Calculated properties

[r²SCAN with HSE06 band edges] In8Ba8O19 (Cm, monoclinic), substitutional C on the O site (C_O), on the 4b lattice site at 0.28, 0.39, 0.22: zero-phonon line for electron capture in charge state +3 = 1.53 eV, relaxation energy for electron capture in charge state +3 = 0.65 eV, mean phonon energy of the q → q − 1 electron-capture transition with q = +3 = 41 meV, Huang–Rhys factor (lower bound) for electron capture in the +3 charge state = 15.8, PL peak position for radiative electron capture by the +3 charge state = 0.87 eV
[r²SCAN with HSE06 band edges] cuspidine (Ca4Si2O7F2), substitutional S on the F site (S_F), atomic position 4e: 0.43, 0.51, 0.6: zero-phonon line for electron capture in charge state 0 = 4.21 eV, relaxation energy for electron capture in charge state 0 = 1.27 eV, mean phonon energy of the q → q − 1 electron-capture transition with q = 0 = 53 meV, Huang–Rhys factor (lower bound) for electron capture in the 0 charge state = 24.0, PL peak position for radiative electron capture by the 0 charge state = 2.94 eV
[r²SCAN with HSE06 band edges] CaSrNF (R3m, rhombohedral), missing Ca atom (v_Ca): zero-phonon line for electron capture in charge state -1 = 1.55 eV, relaxation energy for electron capture in charge state -1 = 0.63 eV, mean phonon energy of the q → q − 1 electron-capture transition with q = -1 = 39 meV, Huang–Rhys factor (lower bound) for electron capture in the -1 charge state = 16.0, classical barrier for electron capture by multiphonon emission at a center of charge -1 = 0.33 eV, PL peak position for radiative electron capture by the -1 charge state = 0.92 eV
[r²SCAN with HSE06 band edges] ordered Ga0.125Al0.875N (Cm, monoclinic), N interstitial (N_i): zero-phonon line for hole capture in charge state -1 = 2.74 eV, Franck–Condon relaxation energy on hole trapping by the -1 charge state = 0.99 eV, mean energy of the phonons coupled to hole capture by a centre of charge -1 = 84 meV, lower bound on the Huang–Rhys factor S for hole capture in charge state -1 = 11.8, classical NMP hole-capture barrier (initial charge state -1) = 0.78 eV, Eem (radiative h⁺ capture, initial charge -1) = 1.75 eV
[HSE] m-HfO2, Pd at an interstitial site (Pd_i): zero-phonon line for hole capture in charge state +1 = 2.92 eV, Franck–Condon relaxation energy on hole trapping by the +1 charge state = 1.42 eV, mean energy of the phonons coupled to hole capture by a centre of charge +1 = 57 meV, lower bound on the Huang–Rhys factor S for hole capture in charge state +1 = 24.8, classical NMP hole-capture barrier (initial charge state +1) = 0.40 eV, Eem (radiative h⁺ capture, initial charge +1) = 1.50 eV
[HSE] powellite (MoCaO4), missing O atom (v_O) (remark: further charges may be stable): zero-phonon line for electron capture in charge state +2 = 2.60 eV, relaxation energy for electron capture in charge state +2 = 1.34 eV, mean phonon energy of the q → q − 1 electron-capture transition with q = +2 = 66 meV, Huang–Rhys factor (lower bound) for electron capture in the +2 charge state = 20.4, classical barrier for electron capture by multiphonon emission at a center of charge +2 = 0.29 eV, PL peak position for radiative electron capture by the +2 charge state = 1.26 eV
[r²SCAN+rVV10 with HSE06 band edges] stibioclaudetite (SbAsO3) (P21/c), Ge on As's site (remark: further charges may be stable): zero-phonon line for electron capture in charge state 0 = 2.72 eV, relaxation energy for electron capture in charge state 0 = 0.86 eV, mean phonon energy of the q → q − 1 electron-capture transition with q = 0 = 64 meV, Huang–Rhys factor (lower bound) for electron capture in the 0 charge state = 13.6, classical barrier for electron capture by multiphonon emission at a center of charge 0 = 1.00 eV, PL peak position for radiative electron capture by the 0 charge state = 1.86 eV
[r²SCAN with HSE06 band edges] Mg3Cs4H10 (Cmce, orthorhombic), Cu at an interstitial site (Cu_i) (remark: further charges may be stable): zero-phonon line for electron capture in charge state +2 = 3.12 eV, relaxation energy for electron capture in charge state +2 = 1.36 eV, PL peak position for radiative electron capture by the +2 charge state = 1.75 eV, emission bandwidth at 300 K for electron capture by a center of charge +2 = 0.84 eV